Calculated properties

[DFT (r2SCAN)] BaHfGeO5 (#15) (remark: elastically unstable): elastic constant (C11) = 180 GPa, elastic constant (C12) = 63.1 GPa, elastic constant (C13) = 65.5 GPa, elastic constant (C22) = 257 GPa, elastic constant (C23) = 83.2 GPa, elastic constant (C33) = 199 GPa
[DFT (r2SCAN)] CuRhGeS4 (#74): elastic constant (C44) = 72.0 GPa, elastic constant (C55) = 70.5 GPa, elastic constant (C66) = 44.6 GPa
[r2SCAN+rVV10] C17H12FNO (#2): elastic constant (C45) = 1.6 GPa, elastic constant (C46) = -1.0 GPa, elastic constant (C56) = -0.2 GPa
[DFT (r2SCAN)] Bi2MgO5 (#63): elastic constant (C44) = 38.1 GPa, elastic constant (C55) = 49.1 GPa, elastic constant (C66) = 20.5 GPa
[DFT (r2SCAN)] Ca6Zn2N (#225): elastic constant (C11) = 43.3 GPa, elastic constant (C12) = 26.5 GPa, elastic constant (C44) = 27.4 GPa
[DFT (r2SCAN)] Sc6Ni5Rh (Cmmm): elastic constant (C11) = 189 GPa, elastic constant (C12) = 84.5 GPa, elastic constant (C13) = 91.6 GPa, elastic constant (C22) = 189 GPa, elastic constant (C23) = 91.3 GPa, elastic constant (C33) = 180 GPa
[r2SCAN+rVV10] Ba2HoInSe5 (#36): elastic constant (C44) = 20.5 GPa, elastic constant (C55) = 34.1 GPa, elastic constant (C66) = 26.0 GPa
[DFT (r2SCAN)] MnNiPtIn (#216) (remark: elastically unstable): elastic constant (C11) = 112 GPa, elastic constant (C12) = 176 GPa, elastic constant (C44) = 77.2 GPa
[r2SCAN+U] Pb2VOF6 (C2/c): elastic constant (C11) = 64.9 GPa, elastic constant (C12) = 47.8 GPa, elastic constant (C13) = 37.7 GPa, elastic constant (C22) = 84.7 GPa, elastic constant (C23) = 40.8 GPa, elastic constant (C33) = 80.8 GPa
[DFT (r2SCAN)] Zr2Ni6Zn (#12): elastic constant (C44) = 60.6 GPa, elastic constant (C55) = 69.9 GPa, elastic constant (C66) = 72.8 GPa, elastic constant (C15) = -14.6 GPa, elastic constant (C25) = 30.8 GPa, elastic constant (C35) = -5.8 GPa
[DFT (r2SCAN)] Cu2TiSe3 (#12): elastic constant (C46) = 0.2 GPa
[DFT (r2SCAN)] Zr4O5N2 (I4cm): elastic constant (C11) = 439 GPa, elastic constant (C12) = 129 GPa, elastic constant (C13) = 123 GPa, elastic constant (C33) = 426 GPa, elastic constant (C44) = 92.5 GPa, elastic constant (C66) = 98.4 GPa
[DFT (r2SCAN)] ZrNiSi (#62): elastic constant (C11) = 304 GPa, elastic constant (C12) = 107 GPa, elastic constant (C13) = 97.0 GPa, elastic constant (C22) = 286 GPa, elastic constant (C23) = 130 GPa, elastic constant (C33) = 297 GPa
[r2SCAN+rVV10 and r2SCAN] ordered Bi2Se1.5S1.5 (#26): elastic constant (C11) = 86.0 GPa, elastic constant (C12) = 29.8 GPa, elastic constant (C13) = 23.8 GPa, elastic constant (C22) = 67.0 GPa, elastic constant (C23) = 20.7 GPa, elastic constant (C33) = 40.8 GPa
[DFT (r2SCAN)] Re2Al (#139): elastic constant (C11) = 464 GPa, elastic constant (C12) = 175 GPa, elastic constant (C13) = 216 GPa, elastic constant (C33) = 348 GPa, elastic constant (C44) = 193 GPa, elastic constant (C66) = 213 GPa
[r2SCAN+U] BiMn2SnO6 (#1): elastic constant (C45) = -1.5 GPa, elastic constant (C46) = 15.1 GPa, elastic constant (C56) = 0.5 GPa
[DFT (r2SCAN)] Ba2Sr8Pd (P-1): elastic constant (C11) = 22.2 GPa, elastic constant (C12) = 4.4 GPa, elastic constant (C13) = 7.3 GPa, elastic constant (C22) = 27.6 GPa, elastic constant (C23) = 4.3 GPa, elastic constant (C33) = 24.1 GPa
[r2SCAN+rVV10] C4H14Cl2N2S2Te (#2): elastic constant (C45) = 0.0 GPa, elastic constant (C46) = -0.2 GPa, elastic constant (C56) = 0.7 GPa
[DFT (r2SCAN)] CuMgAuO4 (#74) (remark: elastically unstable): elastic constant (C44) = 17.0 GPa, elastic constant (C55) = -10.4 GPa, elastic constant (C66) = 15.1 GPa
[DFT (r2SCAN)] LaHfTaO6 (P-31c): elastic constant (C11) = 283 GPa, elastic constant (C12) = 142 GPa, elastic constant (C13) = 95.5 GPa, elastic constant (C33) = 153 GPa, elastic constant (C44) = 55.9 GPa, elastic constant (C15) = 21.1 GPa
[r2SCAN+U] Li2CrCl4 (C2/m): elastic constant (C46) = 1.5 GPa
[DFT (r2SCAN)] ScFeCoSi2 (#119): elastic constant (C11) = 297 GPa, elastic constant (C12) = 111 GPa, elastic constant (C13) = 106 GPa, elastic constant (C33) = 287 GPa, elastic constant (C44) = 92.8 GPa, elastic constant (C66) = 123 GPa
[DFT (r2SCAN)] V2W7 (#164): elastic constant (C11) = 462 GPa, elastic constant (C12) = 203 GPa, elastic constant (C13) = 214 GPa, elastic constant (C33) = 450 GPa, elastic constant (C44) = 143 GPa, elastic constant (C14) = -19.9 GPa
[DFT (r2SCAN)] TiMo3B4 (#38): elastic constant (C44) = 224 GPa, elastic constant (C55) = 199 GPa, elastic constant (C66) = 256 GPa
[DFT (r2SCAN)] CoPt9Zn2 (#123): elastic constant (C11) = 319 GPa, elastic constant (C12) = 206 GPa, elastic constant (C13) = 199 GPa, elastic constant (C33) = 320 GPa, elastic constant (C44) = 105 GPa, elastic constant (C66) = 105 GPa
[DFT (r2SCAN)] NbGa (#63): elastic constant (C11) = 220 GPa, elastic constant (C12) = 118 GPa, elastic constant (C13) = 145 GPa, elastic constant (C22) = 309 GPa, elastic constant (C23) = 84.4 GPa, elastic constant (C33) = 291 GPa
[DFT (r2SCAN)] KLiBeF4 (P63): elastic constant (C11) = 56.9 GPa, elastic constant (C12) = 28.8 GPa, elastic constant (C13) = 23.0 GPa, elastic constant (C33) = 82.2 GPa, elastic constant (C44) = 20.2 GPa
[DFT (r2SCAN)] Eu2Os3B5 (#5): elastic constant (C46) = 0.3 GPa
[DFT (r2SCAN)] Zr2Co12Si7 (#174): elastic constant (C11) = 320 GPa, elastic constant (C12) = 154 GPa, elastic constant (C13) = 151 GPa, elastic constant (C33) = 299 GPa, elastic constant (C44) = 129 GPa
[DFT (r2SCAN)] YPt3As (#107): elastic constant (C11) = 207 GPa, elastic constant (C12) = 150 GPa, elastic constant (C13) = 132 GPa, elastic constant (C33) = 281 GPa, elastic constant (C44) = 49.8 GPa, elastic constant (C66) = 74.8 GPa
[DFT (r2SCAN)] YPt6Ga4 (#187): elastic constant (C11) = 241 GPa, elastic constant (C12) = 160 GPa, elastic constant (C13) = 152 GPa, elastic constant (C33) = 235 GPa, elastic constant (C44) = 54.2 GPa
[DFT (r2SCAN)] Ta4NbC4 (#87): elastic constant (C16) = 34.5 GPa